Simulation summary

Within r2SCAN+rVV10, the hexagonal BeO(10-10)/cubic CsF(100) interface is found to have an interfacial work of separation of 0.785 J/m^2, a shortest nearest-neighbor distance across the interface of 1.59 angstrom and an interface dipole potential step ΔV of 2.88 eV. the NiAs-type RhTe(10-10)/tetragonal MgSiAs$_{2}$(101) interface was studied in r2SCAN+rVV10 (remark: this method failed a lab check: work of separation), where its interfacial work of separation equals 0.96 J/m^2. Within r2SCAN+rVV10, the cubic NiAl(110)/tetragonal Ta$_{2}$Ni(101) interface is found to have an interfacial work of separation of 4.09 J/m^2, a shortest nearest-neighbor distance across the interface of 2.42 angstrom and a Φ(film) − Φ(substrate) of 0.49 eV. the cubic BaF$_{2}$(111)/cubic NaF(100) interface was studied in r2SCAN+rVV10, where its interfacial work of separation equals 0.333 J/m^2, its shortest nearest-neighbor distance across the interface equals 2.33 angstrom and its interface dipole potential step ΔV equals -0.0107 eV. Within r2SCAN+rVV10, the orthorhombic MoO$_{3}$(100)/tetragonal CuAlSe$_{2}$(110) interface is found to have an interfacial work of separation of 0.60 J/m^2, a shortest nearest-neighbor distance across the interface of 1.80 angstrom and an interface dipole potential step ΔV of 1.09 eV. Within r2SCAN+rVV10, I-42d AgGaSe2(101) on Pn-3m Cu2O(110) is found to have an interfacial work of separation of 0.940 J/m^2, a shortest nearest-neighbor distance across the interface of 2.22 angstrom and an interface dipole potential step ΔV of 0.137 eV. Within r2SCAN+rVV10, the cubic ZrIr$_{3}$(111)/palmierite-type Ba$_{3}$V$_{2}$O$_{8}$(0001) interface (remark: this method failed a lab check: work of separation) is found to have an interfacial work of separation of 1.13 J/m^2. Within r2SCAN+rVV10, the hexagonal Hf$_{5}$Si$_{3}$(10-10)/zircon-type HfSiO$_{4}$(101) interface (remark: this method failed a lab check: work of separation) is found to have an interfacial work of separation of 2.26 J/m^2. the rhombohedral Al$_{2}$O$_{3}$(01-12)/rhombohedral CdCN$_{2}$(01-12) interface, coincidence cell 2 was studied in r2SCAN+rVV10, where its interfacial work of separation equals 1.26 J/m^2, its shortest nearest-neighbor distance across the interface equals 2.01 angstrom and its interface dipole potential step ΔV equals 1.21 eV. Within r2SCAN+rVV10, the cubic HoTe(100)/cubic NaBr(100) interface (remark: this method failed a lab check: work of separation) is found to have an interfacial work of separation of 0.442 J/m^2. Within r2SCAN+rVV10, the monoclinic As$_{2}$Se$_{3}$(010)/orthorhombic Zn$_{2}$SnO$_{4}$(010) [spinel (110)] interface is found to have an interfacial work of separation of 0.68 J/m^2, a shortest nearest-neighbor distance across the interface of 1.83 angstrom and an interface dipole potential step ΔV of 0.21 eV. the Co2Si-type Ni$_{2}$Ge(100)/B2 ThTe(110) interface was studied in r2SCAN+rVV10, where its interfacial work of separation equals 2.62 J/m^2, its shortest nearest-neighbor distance across the interface equals 2.41 angstrom and its Φ(film) − Φ(substrate) equals 2.11 eV.